First-principles data

Crystal; Space group; Theory; Magnetic polarization J [T]
C12H14CoN4O4S2; P-1; r2SCAN+rVV10; 0.089